Computed values

| Compound | Symmetry | Theory | Remark | B/G | Longitudinal acoustic velocity [km s⁻¹] | Shear sound velocity [km s⁻¹] | Average sound velocity [km s⁻¹] | ΘD [K] | Minimum phonon thermal conductivity [W m-1 K-1] | experiment |
|---|---|---|---|---|---|---|---|---|---|---|
| cubic MgAgAuIn | F-43m | r2SCAN meta-GGA | metallic, and in good metals electrons carry most of the heat | 4.29 | 3.47 | 1.46 | 1.66 | 186 | 0.51 | - |
| triclinic Zr3TiMn8 | P1 | r2SCAN meta-GGA | metallic, and in good metals electrons carry most of the heat | 1.12 | 5.20 | 3.32 | 3.65 | 431 | 1.0 | - |
| cubic Sr2TmReO6 | Fm-3m | r2SCAN meta-GGA | - | 2.36 | 5.84 | 3.04 | 3.40 | 422 | 1.2 | - |
| rhombohedral Ti2Ir3Ga2 | R-3m | r2SCAN meta-GGA | metallic, and in good metals electrons carry most of the heat | 3.41 | 4.76 | 2.19 | 2.46 | 293 | 0.81 | - |
| monoclinic MnNi4Si | C2/m | r2SCAN meta-GGA | metallic, and in good metals electrons carry most of the heat | 2.54 | 6.17 | 3.13 | 3.51 | 471 | 1.4 | - |
| triclinic C6H6I2N2O | P-1 | r2SCAN+rVV10 | - | 2.00 | 3.00 | 1.64 | 1.83 | 232 | 0.63 | - |
| Mg2PtGa2 | C2/m | r2SCAN meta-GGA | metallic, and in good metals electrons carry most of the heat | 3.29 | 4.00 | 1.86 | 2.09 | 237 | 0.62 | - |
| Dy3Ni7B2 | P63/mmc | r2SCAN meta-GGA | metallic, and in good metals electrons carry most of the heat | 2.01 | 5.06 | 2.77 | 3.08 | 391 | 1.1 | - |
| cubic Mg8Ni4B | Fd-3m | r2SCAN meta-GGA | metallic, and in good metals electrons carry most of the heat | 1.86 | 6.01 | 3.36 | 3.75 | 442 | 1.1 | - |
| tetragonal Ba2Lu2O5 | P4/mmm | r2SCAN meta-GGA | - | 3.31 | 4.42 | 2.05 | 2.31 | 266 | 0.71 | - |
| La8RhCu2 | C2/m | r2SCAN meta-GGA | metallic, and in good metals electrons carry most of the heat | 3.57 | 2.87 | 1.29 | 1.46 | 141 | 0.32 | - |
| rhombohedral GaTe | R3m | r2SCAN+rVV10 | - | 1.52 | 3.02 | 1.79 | 1.98 | 189 | 0.38 | GaTe (monoclinic, C2/m): Debye temperature 158 K |